Calculated properties

We ran r2SCAN on Cs$_{2}$KBO$_{3}$ in C2, no. 5 and found that its hole eff. mass (4° from c) is 15 m₀, its b-axis hole effective mass is 27 m₀ and its effective hole mass along a direction tilted 4° from the normal to the b–c plane is 30 m₀.

We ran r2SCAN on YRh$_{3}$Ge$_{2}$ in P6$_{3}$/mmc, no. 194 and found that its bare Drude plasma energy is 5.05 eV, its minimum Drude plasma frequency over polarization directions is 3.81 eV, its energy of the lowest-lying plasmon is 18.90 eV, its solar absorptivity of the opaque material is 45 %, its T$_{vis}$ of a 10 nm film is 28 % and its width of the hyperbolic region is 0.00 eV.

When the (103) surface of MgCoNi in Imma is calculated with r2SCAN, the γ$_{surf}$ is 1.85 J/m².

We ran r2SCAN+rVV10 on Na$_{3}$Bi$_{2}$MnSe$_{6}$ in P$\bar{1}$, no. 2 and found that its magnetization M is 0.33 μB per atom.

We ran WC on MgIr2Al3 in P4/mmm and found that its DOS within ~0.2 eV of E$_{F}$ is 0.300 states/eV per atom.

We ran r2SCAN + SOC on Mn$_{2}$CrSe$_{6}$ in C2/m, no. 12 and found that its total spin magnetisation (μ₀M_spin) is 0.50 T.

We ran r2SCAN on Sc$_{4}$C$_{2}$SbTe in P$\bar{6}$m2, no. 187 and found that its carbon electric field gradient (V$_{zz}$) is 0.33 ×10²¹ V/m², its C-site field-gradient asymmetry parameter is 0.00, its antimony electric field gradient (V$_{zz}$) is -33.4 ×10²¹ V/m², its Sb-site field-gradient asymmetry parameter is 0.00, its unsigned quadrupole coupling constant (QCC) of Sb is 438 MHz and its highest Sb NQR frequency is 131 MHz.

When MgZnF4 in Pnc2 is calculated with r2SCAN, the electron density-of-states effective mass is 0.52 m₀, the conduction-band effective DOS at 300 K is 9.3e+18 cm^-3, the energy of the next conduction band above the lowest one is 4.18 eV, the effective hole mass is 2.8 m₀, the m*$_{DOS}$,h is 5.8 m₀ and the effective density of states for holes at T = 300 K is 3.5e+20 cm^-3.

When the (11-20) surface of Hf2CSb in R-3m (8.5 Å film) is calculated with SOGGA (remark: doubtful: it includes the strain energy of another functional's geometry), the γ$_{surf}$ is 2.09 J/m².

We ran r2SCAN on Y$_{4}$AlGe$_{4}$ in C2/m, no. 12 and found that its single-crystal elastic constant C11 is 176 GPa, its single-crystal elastic constant C12 is 46.6 GPa, its single-crystal elastic constant C13 is 32.5 GPa, its single-crystal elastic constant C22 is 152 GPa, its single-crystal elastic constant C23 is 61.7 GPa and its single-crystal elastic constant C33 is 146 GPa.

We ran HSE06 on PaUSbN$_{2}$ in I4mm, no. 107 and found that its computed direct gap E$_{g}$^dir is 0.46 eV.

When TiAl in Pmma, no. 51 is calculated with r2SCAN, the titanium electric field gradient (V$_{zz}$) is -2.46 ×10²¹ V/m², the Ti-site field-gradient asymmetry parameter is 0.09, the unsigned quadrupole coupling constant (QCC) of Ti is 14.7 MHz, the highest Ti NQR frequency is 3.15 MHz, the aluminum electric field gradient (V$_{zz}$) is -1.31 ×10²¹ V/m² and the Al-site field-gradient asymmetry parameter is 0.58.